We ran optB86b-vdW on CuNi₄W (F-43m) and found that its cell volume (24 atoms) is 277.4 Å³ and its volume per atom is 11.56 Å³.
When PbSiS₂Se₂ (C2) is calculated with PET-OMat-S (machine-learned potential), the cell volume is 371.1 Å³ and the number of formula units Z is 2.
We ran DFT (r2SCAN) on Y2AuS (Cmcm) and found that its cell volume (16 atoms) is 364.8 Å³.
We ran DFT (PBEsol) on SnAlSr (P-6m2) and found that its cell volume (3 atoms) is 84.68 Å³.
We ran DFT (PBEsol) on ScY3O6 (P-3m1) and found that its cell volume (Z = 1) is 143.7 Å³.
When AgNi₂Mg₃La₃ (P-62m) is calculated with DFT (PBEsol), the cell volume is 202.5 Å³, the number of formula units Z is 1 and the volume per atom is 22.50 Å³.
We ran DFT (PBEsol) on NbTa₂Si (Ama2) and found that its cell volume (Z = 4) is 260.4 Å³ and its volume per atom is 16.28 Å³.
When SrLa2Si2O8 (R-3m) is calculated with r2SCAN+rVV10, the cell volume (hexagonal axes) is 495.7 Å³ and the number of formula units Z is 3.
When Cd3SeTe2 (Imm2) is calculated with PET-OMAD-S+D3(BJ) (machine-learned potential), the cell volume is 371.3 Å³ and the number of atoms in the cell is 12.
When Ti4N3 (Cmmm) is calculated with DFT (PBEsol), the cell volume is 147.2 Å³ and the number of formula units Z is 2.
We ran hybrid DFT (HSE06) on Li₂Rb₂OBr₂ (I4/mmm) and found that its cell volume is 344.5 Å³ and its number of formula units Z is 2.
When KMnPuBr6 (P-31c) is calculated with r2SCAN+U, the cell volume is 644.8 Å³ and the number of atoms in the cell is 18.
When Hg₂Cd₃SSe₄ (R3m) is calculated with Stillinger-Weber (force field), the cell volume (hexagonal axes) is 818.3 Å³ and the number of atoms in the cell is 30.
When Al₉Mo₂TaTi₄ (Pmmm) is calculated with MACE-MPA-0 (machine-learned potential), the cell volume (Z = 1) is 252.0 Å³.
We ran r2SCAN+rVV10 on Ga₅SbSe₂Te₇ (P3m1) and found that its cell volume is 401.2 Å³ and its number of atoms in the cell is 15.
We ran DFT (r2SCAN) on AlGa₂Ho₄Si₂ (Amm2) and found that its cell volume is 3067 Å³, its number of atoms in the cell is 144 and its volume per atom is 21.30 Å³.
When Ir4As4Te3Se (R3) is calculated with DFT (PBEsol), the cell volume (hexagonal axes, 36 atoms) is 686.8 Å³ and the volume per atom is 19.08 Å³.
We ran PET-OMat-S (machine-learned potential) on Ga2AlP3 (P3m1) and found that its cell volume (6 atoms) is 125.2 Å³ and its volume per atom is 20.87 Å³.
When KNbO3 (Pm-3m) is calculated with r2SCAN+rVV10, the cell volume is 63.40 Å³ and the number of formula units Z is 1.
We ran MACE-MPA-0 (machine-learned potential) on TiGe (P6₃/mmc) and found that its cell volume is 86.71 Å³ and its number of formula units Z is 2.
When AlAgGeSe₃S (P1) is calculated with DFT (r2SCAN), the cell volume (Z = 1) is 172.4 Å³ and the volume per atom is 24.64 Å³.
We ran DFT-LDA on Ba₂PSbS₆ (Fm-3m) and found that its cell volume is 893.3 Å³ and its number of atoms in the cell is 40.
When ScPt6Zn (P4/mmm) is calculated with r2SCAN+SOC, the cell volume is 121.7 Å³ and the number of atoms in the cell is 8.
We ran HISS on GaGe (Cm) and found that its cell volume is 166.2 Å³ and its number of atoms in the cell is 8.